Computed values

| crystal | symmetry | theory | result |
|---|---|---|---|
| HfTiCu2 | Pmmn | r2SCAN meta-GGA | number of 5d electrons per hafnium atom in filled states 3.3; occupied Hf 5d band centre relative to E_F -2.20 eV; number of 3d electrons per titanium atom in filled states 3.0; occupied Ti 3d band centre relative to E_F -1.49 eV; number of 3d electrons per copper atom in filled states 9.6; occupied Cu 3d band centre relative to E_F -3.49 eV |
| Au6Ga2Sb | C2/m | r2SCAN meta-GGA | number of 5d electrons per gold atom in filled states 9.7; occupied Au 5d band centre relative to E_F -4.66 eV; number of 4s electrons per gallium atom in filled states 1.4; occupied Ga 4s band centre relative to E_F -6.26 eV; number of 4p electrons per gallium atom in filled states 2.1; occupied Ga 4p band centre relative to E_F -4.38 eV |
| Zr4Co3In16 | P4/mmm | r2SCAN meta-GGA | number of 5p electrons per indium atom in filled states 2.1; occupied In 5p band centre relative to E_F -3.86 eV |
| Cs2BiWO4(PO4) | Ibca | r2SCAN meta-GGA | number of 5d electrons per tungsten atom in filled states 3.2; W 5d-band center vs. VBM (occupied states) -3.65 eV; number of 3p electrons per phosphorus atom in filled states 1.0; P 3p-band center vs. VBM (occupied states) -4.56 eV; number of 2p electrons per oxygen atom in filled states 5.0; O 2p-band center vs. VBM (occupied states) -2.27 eV |
| Cr3Fe3SiAs2 | P-62m | r2SCAN meta-GGA | number of 3d electrons per chromium atom in filled states 5.1; occupied Cr 3d band centre relative to E_F -2.12 eV; number of 3d electrons per iron atom in filled states 6.9; occupied Fe 3d band centre relative to E_F -2.53 eV; number of 3p electrons per silicon atom in filled states 3.1; occupied Si 3p band centre relative to E_F -4.39 eV |
| CsRb2Pb2F7 | C2/m | r2SCAN meta-GGA | number of 5p electrons per cesium atom in filled states 5.9; Cs 5p-band center vs. VBM (occupied states) -7.55 eV; number of 4p electrons per rubidium atom in filled states 6.0; Rb 4p-band center vs. VBM (occupied states) -10.00 eV; number of 6s electrons per lead atom in filled states 1.8; Pb 6s-band center vs. VBM (occupied states) -5.34 eV |
| LaRhIn2 | Cmcm | r2SCAN meta-GGA | number of 5d electrons per lanthanum atom in filled states 2.1; occupied La 5d band centre relative to E_F -2.75 eV; number of 4f electrons per lanthanum atom in filled states 0.2; occupied La 4f band centre relative to E_F -1.88 eV; number of 4d electrons per rhodium atom in filled states 8.4; occupied Rh 4d band centre relative to E_F -2.50 eV |
| C20H18CdN8O10 | P-1 | r2SCAN+rVV10 | number of 4d electrons per cadmium atom in filled states 10; Cd 4d-band center vs. VBM (occupied states) -6.68 eV; number of 2p electrons per carbon atom in filled states 2.4; C 2p-band center vs. VBM (occupied states) -5.58 eV; number of 2p electrons per oxygen atom in filled states 4.8; O 2p-band center vs. VBM (occupied states) -4.23 eV |
| Ni5RuGa6 | Cmmm | r2SCAN meta-GGA | number of 4p electrons per gallium atom in filled states 2.3; occupied Ga 4p band centre relative to E_F -4.78 eV |
| FeRh5 | C2/m | r2SCAN meta-GGA | number of 3d electrons per iron atom in filled states 6.4; occupied Fe 3d band centre relative to E_F -3.66 eV; number of 4d electrons per rhodium atom in filled states 8.2; occupied Rh 4d band centre relative to E_F -3.00 eV |
| Ag5Cl5F2 | C2/m | r2SCAN meta-GGA | number of 4d electrons per silver atom in filled states 9.7; occupied Ag 4d band centre relative to E_F -2.44 eV; number of 3p electrons per chlorine atom in filled states 5.5; occupied Cl 3p band centre relative to E_F -3.25 eV; number of 2p electrons per fluorine atom in filled states 5.7; occupied F 2p band centre relative to E_F -3.36 eV |
| CePt2Sn | P63/mmc | r2SCAN meta-GGA | number of 5s electrons per tin atom in filled states 1.4; occupied Sn 5s band centre relative to E_F -8.07 eV; number of 5p electrons per tin atom in filled states 2.7; occupied Sn 5p band centre relative to E_F -3.48 eV |
| K4CaSi3O9 | Ama2 | r2SCAN meta-GGA | number of 3p electrons per potassium atom in filled states 6.0; K 3p-band center vs. VBM (occupied states) -11.80 eV; number of 3p electrons per silicon atom in filled states 0.9; Si 3p-band center vs. VBM (occupied states) -3.96 eV; number of 2p electrons per oxygen atom in filled states 5.2; O 2p-band center vs. VBM (occupied states) -2.15 eV |
| Pd8Ge2Te | C2/m | r2SCAN meta-GGA | number of 5s electrons per tellurium atom in filled states 1.7; occupied Te 5s band centre relative to E_F -12.64 eV; number of 5p electrons per tellurium atom in filled states 4.0; occupied Te 5p band centre relative to E_F -4.93 eV |
| anilite (Cu7S4) | - | r2SCAN meta-GGA | number of 3d electrons per copper atom in filled states 9.7; occupied Cu 3d band centre relative to E_F -2.44 eV; number of 3p electrons per sulfur atom in filled states 5.0; occupied S 3p band centre relative to E_F -4.55 eV |
| TaSe2 | P-1 | r2SCAN+rVV10 | number of 5d electrons per tantalum atom in filled states 3.9; number of 4p electrons per selenium atom in filled states 4.3; occupied Se 4p band centre relative to E_F -3.63 eV |
| Li4Hg | I4/m | r2SCAN meta-GGA | number of 5d electrons per mercury atom in filled states 10; occupied Hg 5d band centre relative to E_F -7.50 eV |
| C14H13CoNO7 | P-1 | r2SCAN+rVV10 | number of 2p electrons per carbon atom in filled states 2.5; C 2p-band center vs. VBM (occupied states) -6.21 eV; number of 2p electrons per oxygen atom in filled states 4.8; O 2p-band center vs. VBM (occupied states) -5.08 eV |
| K6Ti2O7 | P21/c | r2SCAN meta-GGA | number of 3p electrons per potassium atom in filled states 6.0; K 3p-band center vs. VBM (occupied states) -12.11 eV; number of 3d electrons per titanium atom in filled states 2.2; Ti 3d-band center vs. VBM (occupied states) -1.76 eV; number of 2p electrons per oxygen atom in filled states 5.1; O 2p-band center vs. VBM (occupied states) -1.09 eV |
| Zr2InB2 | Cmmm | r2SCAN meta-GGA | number of 4d electrons per zirconium atom in filled states 3.0; occupied Zr 4d band centre relative to E_F -2.59 eV; number of 5s electrons per indium atom in filled states 1.1; occupied In 5s band centre relative to E_F -6.37 eV; number of 5p electrons per indium atom in filled states 2.2; occupied In 5p band centre relative to E_F -2.90 eV |
| PbInSe2Br | P21/m | r2SCAN+rVV10 | number of 6s electrons per lead atom in filled states 1.9; Pb 6s-band center vs. VBM (occupied states) -7.03 eV; number of 6p electrons per lead atom in filled states 1.6; number of 5s electrons per indium atom in filled states 1.0; In 5s-band center vs. VBM (occupied states) -5.87 eV; number of 5p electrons per indium atom in filled states 1.5 |
| Ti2Zn5Al | Pbam | r2SCAN meta-GGA | number of 3d electrons per titanium atom in filled states 3.4; occupied Ti 3d band centre relative to E_F -1.24 eV; number of 3d electrons per zinc atom in filled states 9.9; occupied Zn 3d band centre relative to E_F -7.24 eV; number of 3p electrons per aluminum atom in filled states 3.0; occupied Al 3p band centre relative to E_F -3.27 eV |
| La2MnScSe6 | P21/c | r2SCAN+rVV10 | number of 4p electrons per selenium atom in filled states 4.7; occupied Se 4p band centre relative to E_F -2.38 eV |
| SrNiSb | C2/m | r2SCAN+rVV10 | number of 3d electrons per nickel atom in filled states 9.0; occupied Ni 3d band centre relative to E_F -1.61 eV; number of 5s electrons per antimony atom in filled states 1.7; occupied Sb 5s band centre relative to E_F -9.66 eV; number of 5p electrons per antimony atom in filled states 4.3; occupied Sb 5p band centre relative to E_F -2.88 eV |
| Ag2CdSiSe2S2 | Fmm2 | r2SCAN meta-GGA | number of 4d electrons per silver atom in filled states 9.9; Ag 4d-band center vs. VBM (occupied states) -3.32 eV; number of 4d electrons per cadmium atom in filled states 10; Cd 4d-band center vs. VBM (occupied states) -8.69 eV; number of 3p electrons per silicon atom in filled states 2.2; number of 4p electrons per selenium atom in filled states 4.8 |
| La3IrSn2 | Pnma | r2SCAN meta-GGA | number of 5d electrons per lanthanum atom in filled states 2.1; occupied La 5d band centre relative to E_F -1.99 eV; number of 4f electrons per lanthanum atom in filled states 0.2; occupied La 4f band centre relative to E_F -1.49 eV; number of 5d electrons per iridium atom in filled states 8.0; occupied Ir 5d band centre relative to E_F -2.50 eV |
| VPd5 | Cmmm | r2SCAN meta-GGA | number of 3d electrons per vanadium atom in filled states 3.6; occupied V 3d band centre relative to E_F -2.02 eV; number of 4d electrons per palladium atom in filled states 9.3; occupied Pd 4d band centre relative to E_F -2.90 eV |
| Cs2SbCl6 | I41/amd | r2SCAN+rVV10 | number of 5p electrons per cesium atom in filled states 6.0; occupied Cs 5p band centre relative to E_F -7.65 eV; number of 5s electrons per antimony atom in filled states 1.4; occupied Sb 5s band centre relative to E_F -8.47 eV; number of 5p electrons per antimony atom in filled states 2.1; number of 3p electrons per chlorine atom in filled states 5.5 |
| C7H13NO2 | P-1 | r2SCAN+rVV10 | number of 2p electrons per carbon atom in filled states 2.8; C 2p-band center vs. VBM (occupied states) -4.41 eV; number of 1s electrons per hydrogen atom in filled states 0.7; H 1s-band center vs. VBM (occupied states) -4.97 eV; number of 2p electrons per oxygen atom in filled states 4.7; O 2p-band center vs. VBM (occupied states) -2.38 eV |
| TiMoAuAl | Pmmm | r2SCAN meta-GGA | number of 3d electrons per titanium atom in filled states 2.8; occupied Ti 3d band centre relative to E_F -1.81 eV; number of 4d electrons per molybdenum atom in filled states 5.6; occupied Mo 4d band centre relative to E_F -1.67 eV; number of 5d electrons per gold atom in filled states 9.5; occupied Au 5d band centre relative to E_F -5.71 eV |
| ZrPt4 | Imma | r2SCAN meta-GGA | number of 4d electrons per zirconium atom in filled states 2.9; occupied Zr 4d band centre relative to E_F -3.66 eV; number of 5d electrons per platinum atom in filled states 8.9; occupied Pt 5d band centre relative to E_F -3.60 eV |
| K2[B(OH)3](C2O4) | Pnma | r2SCAN+rVV10 | number of 2p electrons per carbon atom in filled states 1.9; C 2p-band center vs. VBM (occupied states) -6.00 eV; number of 2p electrons per oxygen atom in filled states 4.9; O 2p-band center vs. VBM (occupied states) -3.31 eV |